According to DFT-HSE06, SnGe2SeTe2 [Cm] has a conventional cell volume of 333.6 Å³, a number of formula units Z of 2 and a volume per atom of 27.80 Å³. At the DFT-r2SCAN level, Au2Ba3Rh [Pnma, no. 62] shows a conventional cell volume (Z = 4) of 778.3 Å³ and a volume per atom of 32.43 Å³. According to DFT-PBEsol, HfO6Pb2Ru [P4/mmm, no. 123] (remark: doubtful) has a conventional cell volume of 130.4 Å³, a number of formula units Z of 1 and a volume per atom of 13.04 Å³. At the DFT-r2SCAN level, CuF6Li [R-3, no. 148] shows a conventional cell volume (hexagonal axes) of 261.1 Å³, a number of formula units Z of 3 and a volume per atom of 10.88 Å³.